VMnFrF6 (#74)
functional: r2SCAN+U
energy separation to the next valence band of the same spin: 0.10 eV

Ag3As2O8 (#14)
functional: r2SCAN
maximum phonon frequency: 846 cm-1
frequency of the highest longitudinal optical (LO) mode at the Γ point: 846 cm-1
average phonon frequency: 342 cm-1
Debye temperature Θ_D based on the mean phonon frequency ⟨ω⟩: 657 K
largest phonon band gap: 172 cm-1
energy of zero-point lattice vibrations: 63.7 meV per atom

NH4Gd(C2O4)2·H2O (#13)
functional: r2SCAN+rVV10 shifted to the HSE06 gap
long-wavelength index of refraction: 1.62
electronic part of the relative permittivity (ε_el): 2.61
refractive index at a wavelength of 589 nm: 1.64
long-wavelength refractive-index anisotropy: 0.101
Δn at 589 nm: 0.110
Abbe number: 49

TaBaO3 (110) (#221)
functional: PBEsol
specific surface energy: 1.5 J m⁻²